Computed values

compound & symmetry & method & colour CIELAB (L*) & colour CIELAB (a*) & colour CIELAB (b*) & colour CIELAB (C*) \\
\hline
rhombohedral AgAu4Zn2Si & R-3m, No. 166 & r2SCAN meta-GGA & 90 & 0.00 & 2 & 2 \\
Hf4RuRh3 & P4/mmm & r2SCAN meta-GGA & 68 & 8 & 4 & 9 \\